Simulation summary

Calculations on VMn2Al in Fm-3m with SCAN+rVV10 (remark: doubtful) yield a magnetic moment per formula unit of 4.20 μB.